Calculated properties

Formula & Space group & Theory & Conventional cell volume (Z = 1) [Å³] & Volume per atom [Å³] \\
\hline
AgCl$_6$CsRu & P312, No. 149 & DFT-PBEsol & 280.3 & 31.15 \\